Simulation summary

Task: estimate the DFT (PBEsol) result for InAl3N4 [Pm].
Answer: shortest distance from Al to its first shell of neighbours 1.842 Å and longest distance from Al to its first shell of neighbours 1.953 Å